Calculated properties

Crystal & Space group & System & Functional & Remark & Result \\
\hline
GeBr2F10 & P21/c & holes & HSE06 with spin–orbit coupling & The holes are so heavy that they may hop rather than move in bands, which the calculation assumes & Seebeck coefficient (1e+18 cm⁻³ doping, 300 K) 774 uV/K; Seebeck coefficient (1e+19 cm⁻³ doping, 300 K) 576 uV/K; Seebeck coefficient (1e+20 cm⁻³ doping, 300 K) 378 uV/K; Seebeck coefficient (1e+21 cm⁻³ doping, 300 K) 186 uV/K \\
calcium monophosphide & P-62m, no. 189 & free holes & r²SCAN with spin–orbit coupling & The undoped crystal's own electrons and holes change the coefficient by 10 μV/K or more up to 10¹⁸ per cm³ at 600 K and up to 10¹⁹ at 900 K, and the second set's often at heavier doping and lower temperature too. Those values, of which some even have their sign reversed, hang on the gap, and on giving electrons and holes the same relaxation time. r2SCAN usually makes a gap too narrow. HSE06 gives these bands a gap of 0.97 eV & Seebeck coefficient (1e+18 cm⁻³ doping, 300 K) 458 uV/K; Seebeck coefficient (1e+19 cm⁻³ doping, 300 K) 267 uV/K; Seebeck coefficient (1e+20 cm⁻³ doping, 300 K) 109 uV/K; Seebeck coefficient (1e+21 cm⁻³ doping, 300 K) 29 uV/K \\
KGeON & Pca21, no. 29 & free holes & HSE06 with spin–orbit coupling & - & Seebeck coefficient (1e+18 cm⁻³ doping, 300 K) 644 uV/K; Seebeck coefficient (1e+19 cm⁻³ doping, 300 K) 446 uV/K; Seebeck coefficient (1e+20 cm⁻³ doping, 300 K) 253 uV/K; Seebeck coefficient (1e+21 cm⁻³ doping, 300 K) 99 uV/K \\
AlTi4N3 & P63/mmc, no. 194 & conduction electrons & HSE06 with spin–orbit coupling & - & Seebeck coefficient (1e+18 cm⁻³ doping, 300 K) 4 uV/K; Seebeck coefficient (1e+19 cm⁻³ doping, 300 K) 4 uV/K; Seebeck coefficient (1e+20 cm⁻³ doping, 300 K) 2 uV/K; Seebeck coefficient (1e+21 cm⁻³ doping, 300 K) -31 uV/K \\
Ba4YSbO8 & Cmmm, no. 65 & conduction electrons & r²SCAN with spin–orbit coupling & - & Seebeck coefficient (1e+18 cm⁻³ doping, 300 K) -422 uV/K; Seebeck coefficient (1e+19 cm⁻³ doping, 300 K) -230 uV/K; Seebeck coefficient (1e+20 cm⁻³ doping, 300 K) -78 uV/K \\
PtSiS & Pca21, no. 29 & free holes & HSE06 with spin–orbit coupling & - & Seebeck coefficient (1e+18 cm⁻³ doping, 300 K) 523 uV/K; Seebeck coefficient (1e+19 cm⁻³ doping, 300 K) 331 uV/K; Seebeck coefficient (1e+20 cm⁻³ doping, 300 K) 174 uV/K; Seebeck coefficient (1e+21 cm⁻³ doping, 300 K) 64 uV/K \\
Ag2In2SeS3 & C2, no. 5 & free holes & HSE06 with spin–orbit coupling & - & Seebeck coefficient (1e+18 cm⁻³ doping, 300 K) 474 uV/K; Seebeck coefficient (1e+19 cm⁻³ doping, 300 K) 285 uV/K; Seebeck coefficient (1e+20 cm⁻³ doping, 300 K) 143 uV/K; Seebeck coefficient (1e+21 cm⁻³ doping, 300 K) 64 uV/K \\
MgTiN2 & Pnma, no. 62 & free holes & HSE06 with spin–orbit coupling & - & Seebeck coefficient (1e+18 cm⁻³ doping, 300 K) 395 uV/K; Seebeck coefficient (1e+19 cm⁻³ doping, 300 K) 205 uV/K; Seebeck coefficient (1e+20 cm⁻³ doping, 300 K) 66 uV/K \\
CoSbS & Pbca & electrons & r²SCAN with spin–orbit coupling & The undoped crystal's own electrons and holes change the coefficient by 10 μV/K or more up to 10¹⁸ per cm³ at 600 K and up to 10²⁰ at 900 K, and the second set's often at heavier doping and lower temperature too. Those values hang on the gap, and on giving electrons and holes the same relaxation time. r2SCAN usually makes a gap too narrow. HSE06 gives these bands a gap of 1.32 eV & Seebeck coefficient (1e+18 cm⁻³ doping, 300 K) -608 uV/K; Seebeck coefficient (1e+19 cm⁻³ doping, 300 K) -410 uV/K; Seebeck coefficient (1e+20 cm⁻³ doping, 300 K) -218 uV/K; Seebeck coefficient (1e+21 cm⁻³ doping, 300 K) -94 uV/K \\
chalcopyrite ZnGeSb2 & - & conduction electrons & HSE06 with spin–orbit coupling & - & Seebeck coefficient (1e+18 cm⁻³ doping, 300 K) -377 uV/K; Seebeck coefficient (1e+19 cm⁻³ doping, 300 K) -204 uV/K; Seebeck coefficient (1e+20 cm⁻³ doping, 300 K) -91 uV/K; Seebeck coefficient (1e+21 cm⁻³ doping, 300 K) -34 uV/K \\
K2CaV2O7 & P-1, no. 2 & conduction electrons & r²SCAN with spin–orbit coupling & The electrons are so heavy that they may hop rather than move in bands, which the calculation assumes & Seebeck coefficient (1e+18 cm⁻³ doping, 300 K) -752 uV/K; Seebeck coefficient (1e+19 cm⁻³ doping, 300 K) -553 uV/K; Seebeck coefficient (1e+20 cm⁻³ doping, 300 K) -354 uV/K; Seebeck coefficient (1e+21 cm⁻³ doping, 300 K) -153 uV/K \\
pavonite (AgBi3S5) & - & conduction electrons & HSE06 with spin–orbit coupling & - & Seebeck coefficient (1e+18 cm⁻³ doping, 300 K) -445 uV/K; Seebeck coefficient (1e+19 cm⁻³ doping, 300 K) -249 uV/K; Seebeck coefficient (1e+20 cm⁻³ doping, 300 K) -74 uV/K; Seebeck coefficient (1e+21 cm⁻³ doping, 300 K) -12 uV/K \\
Ag2In2TeSe3 & C2, no. 5 & free holes & HSE06 with spin–orbit coupling & - & Seebeck coefficient (1e+18 cm⁻³ doping, 300 K) 420 uV/K; Seebeck coefficient (1e+19 cm⁻³ doping, 300 K) 240 uV/K; Seebeck coefficient (1e+20 cm⁻³ doping, 300 K) 118 uV/K; Seebeck coefficient (1e+21 cm⁻³ doping, 300 K) 43 uV/K \\
bismuth trioxide & Pbcn, no. 60 & conduction electrons & HSE06 with spin–orbit coupling & - & Seebeck coefficient (1e+18 cm⁻³ doping, 300 K) -432 uV/K; Seebeck coefficient (1e+19 cm⁻³ doping, 300 K) -238 uV/K; Seebeck coefficient (1e+20 cm⁻³ doping, 300 K) -81 uV/K; Seebeck coefficient (1e+21 cm⁻³ doping, 300 K) -19 uV/K \\
ABW-type RbAlSiO4 & - & conduction electrons & HSE06 with spin–orbit coupling & - & Seebeck coefficient (1e+18 cm⁻³ doping, 300 K) -394 uV/K; Seebeck coefficient (1e+19 cm⁻³ doping, 300 K) -204 uV/K; Seebeck coefficient (1e+20 cm⁻³ doping, 300 K) -63 uV/K \\
ZnInGaTe2Se2 & C2, no. 5 & free holes & HSE06 with spin–orbit coupling & - & Seebeck coefficient (1e+18 cm⁻³ doping, 300 K) 382 uV/K; Seebeck coefficient (1e+19 cm⁻³ doping, 300 K) 201 uV/K; Seebeck coefficient (1e+20 cm⁻³ doping, 300 K) 81 uV/K; Seebeck coefficient (1e+21 cm⁻³ doping, 300 K) 50 uV/K \\
GeF3 & Fm-3m, no. 225 & conduction electrons & HSE06 with spin–orbit coupling & - & Seebeck coefficient (1e+18 cm⁻³ doping, 300 K) -528 uV/K; Seebeck coefficient (1e+19 cm⁻³ doping, 300 K) -331 uV/K; Seebeck coefficient (1e+20 cm⁻³ doping, 300 K) -150 uV/K; Seebeck coefficient (1e+21 cm⁻³ doping, 300 K) -40 uV/K \\
La2WN4 & Fddd, no. 70 & free holes & HSE06 with spin–orbit coupling & - & Seebeck coefficient (1e+18 cm⁻³ doping, 300 K) 621 uV/K; Seebeck coefficient (1e+19 cm⁻³ doping, 300 K) 424 uV/K; Seebeck coefficient (1e+20 cm⁻³ doping, 300 K) 237 uV/K; Seebeck coefficient (1e+21 cm⁻³ doping, 300 K) 102 uV/K \\
Sr4ZnRe2O12 & R-3m & holes & r²SCAN with spin–orbit coupling & - & Seebeck coefficient (1e+18 cm⁻³ doping, 300 K) 772 uV/K; Seebeck coefficient (1e+19 cm⁻³ doping, 300 K) 573 uV/K; Seebeck coefficient (1e+20 cm⁻³ doping, 300 K) 375 uV/K; Seebeck coefficient (1e+21 cm⁻³ doping, 300 K) 176 uV/K \\
ZnAlON & Pca21, no. 29 & free holes & r²SCAN with spin–orbit coupling & - & Seebeck coefficient (1e+18 cm⁻³ doping, 300 K) 670 uV/K; Seebeck coefficient (1e+19 cm⁻³ doping, 300 K) 473 uV/K; Seebeck coefficient (1e+20 cm⁻³ doping, 300 K) 279 uV/K; Seebeck coefficient (1e+21 cm⁻³ doping, 300 K) 108 uV/K \\
RbOH·H2O & Cmc21 & electrons & HSE06 with spin–orbit coupling & - & Seebeck coefficient (1e+18 cm⁻³ doping, 300 K) -390 uV/K; Seebeck coefficient (1e+19 cm⁻³ doping, 300 K) -201 uV/K; Seebeck coefficient (1e+20 cm⁻³ doping, 300 K) -62 uV/K \\
WMoO6 & Amm2, no. 38 & conduction electrons & HSE06 with spin–orbit coupling & - & Seebeck coefficient (1e+18 cm⁻³ doping, 300 K) -503 uV/K; Seebeck coefficient (1e+19 cm⁻³ doping, 300 K) -317 uV/K; Seebeck coefficient (1e+20 cm⁻³ doping, 300 K) -181 uV/K; Seebeck coefficient (1e+21 cm⁻³ doping, 300 K) -49 uV/K \\
Y4SnTe4 & C2/m & holes & r²SCAN with spin–orbit coupling & The undoped crystal's own electrons and holes change the coefficient by 10 μV/K or more up to 10²⁰ per cm³ at 300 K, up to 10²⁰ at 600 K and up to 10²⁰ at 900 K, and the second set's often at heavier doping and lower temperature too. Those values, of which some even have their sign reversed, hang on the overlap, and on giving electrons and holes the same relaxation time. r2SCAN can close a real gap. HSE06 gives these bands no gap & Seebeck coefficient (1e+18 cm⁻³ doping, 300 K) -33 uV/K; Seebeck coefficient (1e+19 cm⁻³ doping, 300 K) -32 uV/K; Seebeck coefficient (1e+20 cm⁻³ doping, 300 K) -16 uV/K; Seebeck coefficient (1e+21 cm⁻³ doping, 300 K) 17 uV/K \\
Sr2ZnN2 & I4/mmm & electrons & r²SCAN with spin–orbit coupling & The undoped crystal's own electrons and holes change the coefficient by 10 μV/K or more up to 10¹⁸ per cm³ at 900 K, and the second set's often at heavier doping and lower temperature too. Those values hang on the gap, and on giving electrons and holes the same relaxation time. r2SCAN usually makes a gap too narrow. HSE06 gives these bands a gap of 1.64 eV & Seebeck coefficient (1e+18 cm⁻³ doping, 300 K) -409 uV/K; Seebeck coefficient (1e+19 cm⁻³ doping, 300 K) -228 uV/K; Seebeck coefficient (1e+20 cm⁻³ doping, 300 K) -130 uV/K; Seebeck coefficient (1e+21 cm⁻³ doping, 300 K) -85 uV/K \\